DFT results

ordered La2Gd2Cu2Zr0.5Ti0.5O10 in P-1, triclinic
functional: HSE06, on the structure from r2SCAN+U, of the electrons alone, at long wavelengths
refractive index n: 2.178
Δn: 0.152